compound & space group & case & functional & result \\
\hline
LaSnSbO6 & P312 & electrons & r2SCAN with spin–orbit coupling & S (300 K, doping 1e+18 cm⁻³) -395 uV/K; S (300 K, doping 1e+19 cm⁻³) -205 uV/K; S (300 K, doping 1e+20 cm⁻³) -65 uV/K \\
Ca$_{4}$MgSn$_{3}$ & I4/mcm, No. 140 & - & DFT (r2SCAN) & plasma frequency 2.52 eV; root mean square (RMS) electron velocity on the Fermi surface 2.78 ×10⁵ m/s; ρ$_{0}$ × λ 29.2 ×10⁻¹⁶ Ω m²; lowest plasma frequency ω$_{p}$ 1.98 eV; largest intraband plasma frequency 3.35 eV; figure of merit ρλ along the optimal transport axis 22.9 ×10⁻¹⁶ Ω m² \\
copper cyanide (CuCN) & P6mm, No. 183 & under biaxial strain of +2.4% in the (11$\bar{2}$0) plane & DFT (PBEsol) & directional harmonic mean hole mass ⟨1/m$_{h}$*⟩⁻¹ 2.163 m₀; ΔE vs. the undeformed cell 16.12 meV atom⁻¹; mean in-plane stress (negative in compression) 7.447 GPa \\
BaCa$_{2}$Cu & Cmcm, No. 63 & - & DFT (r2SCAN) & reflectance (λ = 450 nm) 53 %; reflectance (λ = 550 nm) 63 %; reflectance (λ = 633 nm) 65 %; reflectance (λ = 650 nm) 66 % \\